Formula, Space group, Case, Method, Remark, Result
tetragonal YSc2Ge, I4/mcm, -, DFT-r2SCAN, -, magnetic moment 0.66 μB/atom
tetragonal VBO4, I-4, free carriers (electrons), HSE06 + SOC, -, Seebeck coefficient at 900 K and a carrier concentration of 1e+18 cm⁻³ -865 uV/K; Seebeck coefficient at 900 K and a carrier concentration of 1e+19 cm⁻³ -667 uV/K; Seebeck coefficient at 900 K and a carrier concentration of 1e+20 cm⁻³ -468 uV/K; Seebeck coefficient at 900 K and a carrier concentration of 1e+21 cm⁻³ -270 uV/K
TiGa6AlAs8, P1, far pair, DFT-HSE06, -, computed occupied-unoccupied gap 0.357 eV
monoclinic Ba2SrIn2As4, C2/m, valence-band holes, r2SCAN + SOC, "The undoped crystal's own electrons and holes change the coefficient by 10 μV/K or more up to 10¹⁸ per cm³ at 600 K and up to 10¹⁹ at 900 K, and the second set's often at heavier doping and lower temperature too. Those values, of which some even have their sign reversed, hang on the gap, and on giving electrons and holes the same relaxation time. r2SCAN usually makes a gap too narrow. HSE06 gives these bands a gap of 0.73 eV", highest power factor normalised by the relaxation time at room temperature 7.3 ×10¹⁰ W/(m K² s); highest power factor normalised by the relaxation time at 600 K 20 ×10¹⁰ W/(m K² s); highest power factor normalised by the relaxation time at 900 K 31 ×10¹⁰ W/(m K² s)
CrNi15Cu4, P4/mmm, -, DFT-r2SCAN, -, Cr 3d orbital occupancy per atom 5.1; centroid of the occupied Cr 3d PDOS (EF = 0) -2.56 eV; Ni 3d orbital occupancy per atom 8.8; centroid of the occupied Ni 3d PDOS (EF = 0) -2.01 eV; Cu 3d orbital occupancy per atom 9.7; centroid of the occupied Cu 3d PDOS (EF = 0) -3.07 eV
amorphous Sn0.52Ga0.2W0.19Zn0.09O2, -, -, r2SCAN+rVV10, a learned potential made the glass, density ρ 6.243 g/cc; Young's modulus 99.728 GPa; mean coordination of the cations 5.289; mean bond length 1.982 angstrom; formation energy per atom (E_form) -1.881 eV per atom
tetragonal MnAl3Ge, I4/mmm, -, DFT-r2SCAN, -, magnetic moment 0.00 μB/atom
orthorhombic ordered Mg0.5Cd0.5Se, Amm2, under biaxial strain of +0.5% in the (100) plane, DFT-PBEsol, -, strong-absorption onset (α = 10 μm⁻¹) 2.779 eV; R(589 nm) 21.76 %; index of refraction n for 589 nm light 2.730; imaginary part of the refractive index at 589 nm 0.208; index of refraction n for 193 nm light 2.350; imaginary part of the refractive index at 193 nm 1.975
cubic perovskite NaTaO3, -, -, DFT-r2SCAN, -, avg. Bader vol. (Na) 8.8 Å^3; avg. Bader vol. (Ta) 8.8 Å^3; avg. Bader vol. (O) 14.6 Å^3
monoclinic BaAl2Ge2O8, P21/c, -, DFT-r2SCAN, -, E above hull 0.0 meV per atom; atomization energy per atom 5.74 eV per atom; density ρ 3.88 g/cc
Sr2MgBi2, Cmc21, electrons, HSE06 + SOC, -, highest power factor normalised by the relaxation time at room temperature 3.6 ×10¹⁰ W/(m K² s); highest power factor normalised by the relaxation time at 600 K 10 ×10¹⁰ W/(m K² s); highest power factor normalised by the relaxation time at 900 K 18 ×10¹⁰ W/(m K² s)
orthorhombic BiSb2S5, Imm2, -, r2SCAN+rVV10, -, computed minimum direct band gap 1.29 eV
tetragonal La2Pd2Pt5Sb, P4/mbm, -, DFT-r2SCAN, -, Pd-site Vzz -14.1 ×10²¹ V/m²; palladium electric field gradient (EFG) asymmetry parameter 0.47
MnP-type WP, Pnma, "Br_P defect, 1 of 16 replaced", DFT-r2SCAN, -, cell length a 5.840 angstrom; unit-cell edge length b 3.271 angstrom; lattice parameter c 6.197 angstrom; average distance from the dopant site to its 8 nearest neighbors 2.715 angstrom; ΔV/V (per-atom volumes) 1.776 %
tetragonal Na2CaP4O12, P4/nbm, 300 K, DFT-r2SCAN, -, phonon frequency at 50% of cumulative κ_lat (grain size 100 nm) 105 cm⁻¹; phonon frequency at 90% of cumulative κ_lat (grain size 100 nm) 468 cm⁻¹
tetragonal CsNi(CN)2Cl, I4/mmm, -, DFT-r2SCAN, -, minimum C–N interatomic distance 1.16 angstrom; minimum Ni–C interatomic distance 1.83 angstrom; minimum Ni–N interatomic distance 2.02 angstrom; minimum Ni–Cl interatomic distance 2.47 angstrom; minimum Cs–Cl interatomic distance 3.56 angstrom
orthorhombic perovskite ZnGeO3, -, -, DFT-HSE06, -, computed minimum direct band gap 4.01 eV; computed SOC-corrected band gap 4.01 eV; density ρ 6.68 g/cc; E_compound − E_competing phases 131 meV per atom
AgCu5, P4/mmm, "(110) surface, 5.6 Å film", DFT (LDA), -, average DOS within approximately ±0.2 eV of the Fermi level 0.382 states/eV per atom
yttrium monosilicide/silicon (110) contact, -, -, r2SCAN with HSE06 band edges, this method failed a lab check: a barrier's change on adding atoms, n-SBH 0.543 eV; p-SBH 0.576 eV
BaMnF4, Cmc21, "(100) surface, ending in BaMnF4 over BaMnF4, from the bulk band edges", r2SCAN+U, -, conduction band minimum below the vacuum level 0.64 eV
orthorhombic InSbSe3, Cmc21, -3% [100] uniaxial strain, rVV10, -, "E_strain 5.179 meV per atom; uniaxial stress (+ tensile, − compressive) -2.031 GPa"
Cs2PBr5, I4mm, -, r2SCAN+rVV10, -, average electron effective mass 0.70 mₑ
KLu2F7, Cmmm, -, DFT-r2SCAN, -, "a-axis hole effective mass 6.3 mₑ; c-axis hole mass mh,c 6.6 mₑ; hole effective mass along the b axis 7.2 mₑ"
monoclinic CsTa(AsO4)2, C2/m, -, DFT-r2SCAN, -, hole effective mass along the b axis 4.4 mₑ; hole effective mass mh* at 11° to the [10−1] axis 7.2 mₑ; hole effective mass mh* at 12° to the [101] axis 12 mₑ
rhombohedral RbNdO2 (0001)/cubic strontium selenide (100) junction, -, -, r2SCAN+rVV10 with HSE06 band edges, 4f levels left out, band offset VBM(RbNdO2) − VBM(SrSe) 2.14 eV; band offset CBM(RbNdO2) − CBM(SrSe) 3.99 eV
In in place of Si at the interface of TiSi(101) on Si(001), -, 0.84×10¹⁴ per cm², DFT-r2SCAN, an idealized interface; this method failed its lab check, dopant segregation energy (interface minus Si bulk) -1.11 eV; energy to transfer the dopant from the TiSi interior to the interface -1.71 eV; change in electron barrier height upon doping 0.01 eV
tetragonal BaSc2Bi2O, P4/mmm, -, r2SCAN+rVV10, -, ε2^inter(3 eV) 12; ε2^inter(5 eV) 9.1
tetragonal CoPt2, I4/mmm, -, DFT-r2SCAN, -, Drude plasma frequency 6.98 eV; rms Fermi velocity ⟨v_F²⟩^(1/2) 6.48 ×10⁵ m/s; interconnect figure of merit ρλ 7.45 ×10⁻¹⁶ Ω m²; minimum unscreened plasma frequency 5.44 eV; Drude plasma energy (maximum over directions) 7.64 eV; ρ0λ along the best axis 6.04 ×10⁻¹⁶ Ω m²
monoclinic P4O8, C2/c, -, r2SCAN+rVV10, -, heat of formation -1.94 eV per atom
α-SnWO4 (010) with a tetragonal tin dioxide (101) overlayer, -, -, r2SCAN+rVV10, -, ideal work of separation 0.90 J/m²; smallest cross-interface atomic separation 2.01 angstrom
ZrCuAuIn, F-43m, -, DFT-r2SCAN, -, In 5s orbital occupancy per atom 1.2; centroid of the occupied In 5s PDOS (EF = 0) -7.06 eV; In 5p orbital occupancy per atom 2.7; centroid of the occupied In 5p PDOS (EF = 0) -3.75 eV
double perovskite Ca2FeOsO6, P21/c, -, r2SCAN+U shifted to the HSE06 gap, -, "computed optical absorption onset relative to Eg 0.34 eV; optical absorption edge at 10 μm⁻¹ (direct transitions only) 2.73 eV; optical absorption coefficient for vertical transitions at a wavelength of 589 nm 0.00 per μm; ideal solar cell efficiency η (thickness L = 0.5 μm, direct absorption) 9.8 %"